PBEsol+U gives rhombohedral CrF3 in R-3c an ion-clamped dielectric constant of 2.94, an ionic part of the relative permittivity of 2.91, a refractive index of 1.72, a linear birefringence of 0.039, a normal-incidence reflectance below the band gap of 0.069 and an optical polarizability of 4.42 Å³ per formula unit. In the lab, it shows a refractive index of 1.582 (at 589 nm, along c). HSE06 gives hexagonal Pb7Cl2F12 in P-6 an ion-clamped dielectric constant of 3.54, a refractive index of 1.88, a linear birefringence of 0.040, a normal-incidence reflectance below the band gap of 0.093 and an optical polarizability of 39.5 Å³ per formula unit. r2SCAN+U and HSE06 gives Cu3TiO4 in P2/m an ion-clamped dielectric constant of 5.94, an ionic part of the relative permittivity of 19.0, a refractive index of 2.44, a linear birefringence of 0.286, a normal-incidence reflectance below the band gap of 0.175 and an optical polarizability of 13.6 Å³ per formula unit. HSE06 gives monoclinic WO(SO4)2 in P21/c an ion-clamped dielectric constant of 2.71, a refractive index of 1.65, a linear birefringence of 0.075, a normal-incidence reflectance below the band gap of 0.060 and an optical polarizability of 13.9 Å³ per formula unit.